Calculated properties

BaLaCuO4 (space group I4mm, tetragonal) ((001) plane strained biaxially by +2%) was studied in PBEsol+DMFT, where its Sommerfeld coefficient γ equals 5.040 mJ/(mol K²). Within PBEsol+DMFT, Co2ZnGe2 (space group P-3m1, trigonal) is found to have a Sommerfeld coefficient γ of 10.250 mJ/(mol K²). Within PBEsol+DMFT, Ta2VSnSe8 (space group P3m1) (-2% uniaxial strain along [11-20]) is found to have a Sommerfeld coefficient γ of 24.85 mJ/(mol K²). Pt7Ni4 (space group P-1, triclinic) was studied in PBEsol+DMFT, where its Sommerfeld coefficient γ equals 81.95 mJ/(mol K²). VI5 (space group P-1) (at 6 GPa) was studied in PBEsol+DMFT, where its Sommerfeld coefficient γ equals 22.068 mJ/(mol K²). In experiments on CoSi2 (Fm-3m), the Sommerfeld coefficient is 3.69 mJ/(mol K²) (low-temperature specific heat). Within PBEsol+DMFT, fluorite-type CoSi2 (space group Fm-3m) is found to have a Sommerfeld coefficient γ of 2.589 mJ/(mol K²). Ca2Co2SiN (space group Immm, orthorhombic) was studied in PBEsol+DMFT, where its Sommerfeld coefficient γ equals 11.442 mJ/(mol K²). Within PBEsol+DMFT, C11b TaNi2 is found to have a Sommerfeld coefficient γ of 3.423 mJ/(mol K²). Ti2Pt6B (space group Fm-3m) (on the lattice of Ti2Co6B) was studied in PBEsol+DMFT, where its Sommerfeld coefficient γ equals 27.153 mJ/(mol K²). Within PBEsol+DMFT, FeMn4 (space group I4/m) (on the lattice of FeNi4) is found to have a Sommerfeld coefficient γ of 37.780 mJ/(mol K²). Within PBEsol+DMFT, CuBiTiS4 (space group Imma, orthorhombic) (with the lattice vectors of CuBiHfS4) is found to have a Sommerfeld coefficient γ of 0.385 mJ/(mol K²). a (001)-oriented Ta2Ti3C5 surface (space group Immm, orthorhombic) (t_film = 7.7 Å) was studied in PBEsol+DMFT, where its Sommerfeld coefficient γ equals 8.96 mJ/(mol K²).